{"formula": "YRhIrB2", "sg": "#119", "xc": "r²SCAN", "mean Bader charge (Y) [e]": 1.83, "mean Bader charge (Rh) [e]": -0.52, "mean Bader charge (Ir) [e]": -0.91, "mean Bader charge (B) [e]": -0.20}
{"formula": "UNi5", "sg": "F-43m", "xc": "r²SCAN", "mean Bader charge (U) [e]": 1.37, "mean Bader charge (Ni) [e]": -0.27}
{"formula": "TlInHfF6", "sg": "#102", "xc": "r²SCAN", "mean Bader charge (Tl) [e]": 0.90, "mean Bader charge (In) [e]": 0.95, "mean Bader charge (Hf) [e]": 2.91, "mean Bader charge (F) [e]": -0.79}
{"formula": "Sc2HfS4", "sg": "Cmmm", "xc": "r²SCAN", "mean Bader charge (Sc) [e]": 1.73, "mean Bader charge (Hf) [e]": 2.05, "mean Bader charge (S) [e]": -1.38}
{"formula": "La2YPt4Ge3", "sg": "#115", "xc": "r²SCAN", "mean Bader charge (La) [e]": 1.63, "mean Bader charge (Y) [e]": 1.64, "mean Bader charge (Pt) [e]": -1.22, "mean Bader charge (Ge) [e]": 0.00}
{"formula": "Cs3AgF7", "sg": "P4/mbm", "xc": "r²SCAN", "mean Bader charge (Cs) [e]": 0.93, "mean Bader charge (Ag) [e]": 1.76, "mean Bader charge (F) [e]": -0.65}
{"formula": "Hf3TaN2", "sg": "Cmcm", "xc": "r²SCAN", "mean Bader charge (Hf) [e]": 1.25, "mean Bader charge (Ta) [e]": 0.20, "mean Bader charge (N) [e]": -1.97}
{"formula": "NiIr2O6", "sg": "#150", "xc": "r²SCAN+U", "mean Bader charge (Ni) [e]": 1.43, "mean Bader charge (Ir) [e]": 2.03, "mean Bader charge (O) [e]": -0.91}
{"formula": "C17H14O4", "sg": "#2", "xc": "r²SCAN+rVV10", "mean Bader charge (C) [e]": 0.21, "mean Bader charge (H) [e]": 0.07, "mean Bader charge (O) [e]": -1.15}
{"formula": "ScAg3", "sg": "#59", "xc": "r²SCAN", "mean Bader charge (Sc) [e]": 1.61, "mean Bader charge (Ag) [e]": -0.54}
{"formula": "Ba6MgAg3", "sg": "#11", "xc": "r²SCAN", "mean Bader charge (Ba) [e]": 0.87, "mean Bader charge (Mg) [e]": -0.86, "mean Bader charge (Ag) [e]": -1.44}
{"formula": "HfCuAl", "sg": "#187", "xc": "r²SCAN", "mean Bader charge (Hf) [e]": 1.33, "mean Bader charge (Cu) [e]": -1.83, "mean Bader charge (Al) [e]": 0.50}
{"formula": "C10H11NO2S", "sg": "P-1", "xc": "r²SCAN+rVV10", "mean Bader charge (C) [e]": 0.28, "mean Bader charge (H) [e]": 0.06, "mean Bader charge (O) [e]": -1.20, "mean Bader charge (N) [e]": -1.29, "mean Bader charge (S) [e]": 0.15}
{"formula": "C8H14Cl2Cu2N4S2", "sg": "#14", "xc": "r²SCAN+rVV10", "mean Bader charge (Cu) [e]": 0.61, "mean Bader charge (C) [e]": 0.37, "mean Bader charge (N) [e]": -1.31, "mean Bader charge (H) [e]": 0.20, "mean Bader charge (S) [e]": -0.15, "mean Bader charge (Cl) [e]": -0.72}
{"formula": "Sr3NiGa3", "sg": "#12", "xc": "r²SCAN", "mean Bader charge (Sr) [e]": 1.28, "mean Bader charge (Ni) [e]": -0.86, "mean Bader charge (Ga) [e]": -1.00}
{"formula": "NaNiCo3O8", "sg": "#12", "xc": "r²SCAN+U", "mean Bader charge (Na) [e]": 0.91, "mean Bader charge (Ni) [e]": 1.53, "mean Bader charge (Co) [e]": 1.63, "mean Bader charge (O) [e]": -0.91}